{"formula": "RbTl2Sn2", "sg": "I4/mmm", "case": "(105) surface", "xc": "r²SCAN+rVV10", "vacuum work function [eV]": 3.53}
{"formula": "NiPd2(051) surface", "sg": "Immm, No. 71", "xc": "r2SCAN", "vacuum work function [eV]": 4.65}
{"formula": "FeCoSn4(101) surface", "sg": "I422, No. 97", "case": "terminated by half a layer of Sn over Fe", "xc": "r2SCAN", "vacuum work function [eV]": 4.21}
{"formula": "Sc7AsS5(010) surface", "sg": "Cmcm, No. 63", "case": "terminated by 2 Sc over 2 Sc and As", "xc": "r2SCAN", "vacuum work function [eV]": 3.80}
{"formula": "DyCuGe(10-10) surface", "sg": "P63mc, No. 186", "case": "terminated by half a layer of Dy over CuGe", "xc": "r2SCAN", "vacuum work function [eV]": 2.30}
{"formula": "ScV2Al20(111) surface", "sg": "Fd-3m, No. 227", "case": "terminated by Sc over 3 Al", "xc": "r2SCAN", "vacuum work function [eV]": 3.91}
{"formula": "Er2Mo2C3(001) surface", "sg": "C2/m, No. 12", "case": "terminated by Mo over C", "xc": "r2SCAN", "vacuum work function [eV]": 4.26}
{"formula": "MnFe2Ni3(100) surface", "sg": "C2/m, No. 12", "case": "3.7 Å film", "xc": "SOGGA", "vacuum work function [eV]": 4.19}
{"formula": "InSbS2(01-12) surface", "sg": "R-3m, No. 166", "xc": "r²SCAN+rVV10", "vacuum work function [eV]": 4.45}
{"formula": "Sn2TeSe(0001) surface", "sg": "R3m, No. 160", "case": "terminated by Sn over Se", "xc": "r²SCAN+rVV10", "vacuum work function [eV]": 3.47}
{"formula": "Sc4Co7Ge6(100) surface", "sg": "Im-3m, No. 229", "case": "terminated by Sc4Co2 over Ge", "xc": "r2SCAN", "vacuum work function [eV]": 3.76}
{"formula": "La2ScAg(110) surface", "sg": "P4mm, No. 99", "case": "5.0 Å film", "xc": "WC", "vacuum work function [eV]": 2.18}
{"formula": "GeSe2(0001) surface", "sg": "P-3m1, No. 164", "xc": "r²SCAN+rVV10", "vacuum work function [eV]": 5.86}
{"formula": "Mg4Al", "sg": "Immm", "case": "(011) surface, ending in Mg over Mg and Al", "xc": "r2SCAN", "vacuum work function [eV]": 3.52}
{"formula": "Sc2GeTe4(001) surface", "sg": "P-1, No. 2", "case": "6.4 Å film", "xc": "r²SCAN+SOC", "vacuum work function [eV]": 5.59}
{"formula": "Sc3IrGa3Si2(0001) surface", "sg": "P-62m, No. 189", "case": "terminated by Sc3Ir over Ga3Si2", "xc": "r2SCAN", "vacuum work function [eV]": 4.08}